Computed values

formula & symmetry & functional & electronic specific heat coefficient γ calculated with r2SCAN [mJ/(mol K²)] \\
\hline
cubic ScPtSn & F-43m, No. 216 & r2SCAN with the coupling to phonons & 8.91 \\
orthorhombic CaAgIn4 & Cmcm, No. 63 & r2SCAN with the coupling to phonons & 5.98 \\